Simulation summary

Ag2PdPt5 (Amm2, no. 38); DFT-r2SCAN; DOS within ~0.4 eV of EF 0.990 states/eV per atom; shear modulus (VRH average) 55.54 GPa; VRH-averaged elastic modulus E 152.7 GPa; highest Gamma-point phonon wavenumber of the calculated cell 202.6 1/cm; ΔE_mix vs. Amm2 Ag3Pt5 and Amm2 Pd3Pt5 -9.280 meV per atom; polycrystalline Poisson's ratio ν (Hill average) 0.375
HfNb5C4 (P-1, no. 2), neutral native Hf interstitial (Hf_i), 30-atom simulation cell; DFT-r2SCAN; DOS within ~0.4 eV of EF 0.382 states/eV per atom
V3SnC2 (P63/mmc, no. 194), using the V3AlC2 cell parameters; DFT-r2SCAN; DOS within ~0.4 eV of EF 0.680 states/eV per atom
TaNb3Co4P4 (Pm, no. 6), P = 3 GPa; DFT-r2SCAN; DOS within ~0.4 eV of EF 0.665 states/eV per atom
Ca3CoIn3Sn2 (P-62m, no. 189), substitutional Cd impurity at the Sn site (Cd_Sn), 1 out of 6; SCAN+rVV10; DOS within ~0.4 eV of EF 0.544 states/eV per atom
WTlOBr4 (P-1, no. 2), substitutional S impurity at the O site (S_O), 1 out of 4; rVV10; DOS within ~0.4 eV of EF 0.541 states/eV per atom
TaNb2Co2Al7 (Cm), +1.5% uniaxial strain along [010]; rMS-RPBEl; DOS within ~0.4 eV of EF 0.634 states/eV per atom
Hf2S (P63/mmc), C substituting for S, 1 in 8; DFT-PBEsol; DOS within ~0.4 eV of EF 0.430 states/eV per atom
In3S4 (Fd-3m, no. 227); MS2; DOS within ~0.4 eV of EF 0.327 states/eV per atom
W2B3 (Cmcm); BLYP; DOS within ~0.4 eV of EF 0.397 states/eV per atom
B2 AlCo; HISS (remark: doubtful); DOS within ~0.4 eV of EF 0.220 states/eV per atom; highest Gamma-point phonon wavenumber of the calculated cell 421.3 1/cm
Ta4AlC3 MAX phase; DFT-r2SCAN; DOS within ~0.4 eV of EF 0.306 states/eV per atom
FeSn (C2/m), spins alternating (010) planes; BEEF-vdW; DOS within ~0.4 eV of EF 0.830 states/eV per atom; largest on-site spin moment 2.082 μ_B; vs observed: FeSn (B35, P6/mmm): ordered moment 1.5 μB (for Fe, 77 K)
FeIn2O4 (I41/amd, no. 141), substitutional Cu impurity at the Fe site (Cu_Fe), 1 out of 4; DFT-HSE06; DOS within ~0.4 eV of EF 0.162 states/eV per atom; spin polarisation near the Fermi level -55.26 %; M_tot per cell 13 μ_B; largest on-site spin moment 4.048 μ_B
Cu2Al3 (P-3m1, no. 164), substitutional Cd impurity at the Al site (Cd_Al) (11-fold site), 1 out of 18; DFT-r2SCAN; DOS within ~0.4 eV of EF 0.238 states/eV per atom
V6WSi (Pm-3); mBEEF; DOS within ~0.4 eV of EF 0.902 states/eV per atom
Zr4TaGe3 (I4/mcm); DFT-HSE06; DOS within ~0.4 eV of EF 0.457 states/eV per atom
ScMnCo4 (F-43m); HSE12s; DOS within ~0.4 eV of EF 0.448 states/eV per atom; spin polarisation near the Fermi level -11.98 %; largest on-site spin moment 4.536 μ_B
Y4SbBi3 (P2/c, no. 13), neutral Sb monovacancy (V_Sb), 32-atom simulation cell; DFT-PBEsol (remark: doubtful: the average over energy may be far from the value at the Fermi level itself, and can even change the other way); DOS within ~0.4 eV of EF 0.265 states/eV per atom
FeCo3Si2 (Cm), Cm order with 53% unlike pairs; DFT-PBEsol; DOS within ~0.4 eV of EF 0.970 states/eV per atom; spin polarisation near the Fermi level -29.75 %; largest on-site spin moment 1.319 μ_B; energy difference ΔE with respect to the C2/m arrangement having 47% dissimilar-atom pairs 40.61 meV per atom
Fe3Al (I4/mmm), Pb substituting for Al, 1 in 8; DFT-HSE06 (remark: doubtful: the cells may be in different spin or electronic states, so their differences needn't come from the stated change); DOS within ~0.4 eV of EF 0.375 states/eV per atom; spin polarisation near the Fermi level -31.47 %; M_tot per cell 65.07 μ_B; largest on-site spin moment 2.943 μ_B
Zr7C3N4 (Cm, no. 8); WC; DOS within ~0.4 eV of EF 0.242 states/eV per atom
Ta2MoN3 (P-62c, no. 190); DFT (LDA); DOS within ~0.4 eV of EF 0.393 states/eV per atom
GeSi12C (R3m); DFT-PBEsol; DOS within ~0.4 eV of EF 0.074 states/eV per atom
Ti3SnC (Cmcm, no. 63), neutral C monovacancy (V_C), 30-atom simulation cell; HSEsol; DOS within ~0.4 eV of EF 0.533 states/eV per atom
Sr6AgCu (P-31c, no. 163), substitutional Cd impurity at the Ag site (Cd_Ag), 1 out of 4; DFT-HSE06; DOS within ~0.4 eV of EF 0.813 states/eV per atom
L12 Pt3Sn, substitutional Sb impurity at the Sn site (Sb_Sn), 1 out of 8; r²SCAN+SOC; DOS within ~0.4 eV of EF 0.307 states/eV per atom
Hf2As (P31m); r²SCAN+rVV10; DOS within ~0.4 eV of EF 0.682 states/eV per atom
PdRuF6 (R-3, no. 148), substitutional Fe impurity at the Ru site (Fe_Ru), 1 out of 4; DFT-r2SCAN (remark: doubtful); DOS within ~0.4 eV of EF 0.194 states/eV per atom; spin polarisation near the Fermi level -95.32 %; M_tot per cell 4 μ_B
Mg7Ga4 (P-6m2, no. 187), substitutional Pb impurity at the Ga site (Pb_Ga) (11-fold site), 1 out of 12; sX-LDA; DOS within ~0.4 eV of EF 0.301 states/eV per atom
Ba3Nb4O12 (Im-3m); SOGGA (remark: doubtful: the k-mesh, or the interpolation on it, may be too coarse); DOS within ~0.4 eV of EF 0.173 states/eV per atom
WPtAl (I-4m2), Ge substituting for Al (next to 6 Pt and 6 W), 1 in 8; HSEsol; DOS within ~0.4 eV of EF 0.347 states/eV per atom